DFT results

r2SCAN run on AuAl:Ag (1 Ag_Au per 12 Au sites) finished: volume change on formation from the elements = 2.57 %, formation enthalpy = -0.372 eV/atom, signed distance to the convex hull of competing phases (negative if stable) = 0.026 eV/atom
r2SCAN run on AuIn2 with Ni on 1 of 7 Au sites and Bi on 6 of 14 In sites (remark: it fails the test of stability) finished: volume change on formation from the elements = -1.47 %, formation enthalpy = -0.1354 eV/atom, signed distance to the convex hull of competing phases (negative if stable) = 0.0504 eV/atom